{"formula": "Sc2Pt6B", "sg": "R-3m", "xc": "r2SCAN meta-GGA", "average imaginary part of the interband relative permittivity (800–2500 nm)": 22}
{"formula": "Hf2TaNi9", "sg": "P4/mmm", "xc": "r2SCAN meta-GGA", "average imaginary part of the interband relative permittivity (800–2500 nm)": 19}
{"formula": "Nb2Pd9Ga", "sg": "P4/mmm", "xc": "r2SCAN meta-GGA", "average imaginary part of the interband relative permittivity (800–2500 nm)": 37}
{"formula": "Ti2SbSe6", "sg": "C2/m", "xc": "r2SCAN+rVV10", "average imaginary part of the interband relative permittivity (800–2500 nm)": 15}
{"formula": "Ce2VWN6", "sg": "P21/c", "xc": "r2SCAN meta-GGA", "average imaginary part of the interband relative permittivity (800–2500 nm)": 14}
{"formula": "Ru2NbSn", "sg": "I4/mmm", "xc": "r2SCAN meta-GGA", "average imaginary part of the interband relative permittivity (800–2500 nm)": 9.9}
{"formula": "NbNi3Ga2", "sg": "P4/mmm", "xc": "r2SCAN meta-GGA", "average imaginary part of the interband relative permittivity (800–2500 nm)": 22}
{"formula": "YTiCo2", "sg": "P4/mmm", "xc": "r2SCAN meta-GGA", "average imaginary part of the interband relative permittivity (800–2500 nm)": 25}
{"formula": "HfIr", "sg": "P21/m", "xc": "r2SCAN meta-GGA", "average imaginary part of the interband relative permittivity (800–2500 nm)": 30}
{"formula": "ZrOsGe", "sg": "P-62m", "xc": "r2SCAN meta-GGA", "average imaginary part of the interband relative permittivity (800–2500 nm)": 24}
{"formula": "BaBiAs2", "sg": "C2/m", "xc": "r2SCAN+rVV10", "average imaginary part of the interband relative permittivity (800–2500 nm)": 9.6}
{"formula": "Ba5Ga5Sb", "sg": "P-6m2", "xc": "r2SCAN meta-GGA", "average imaginary part of the interband relative permittivity (800–2500 nm)": 21}